Simulation summary

Crystal; Space group; Method; Unit cell volume (20 atoms) [Å³]
TiGa2Al2; Cmcm, #63; DFT-r2SCAN; 315.4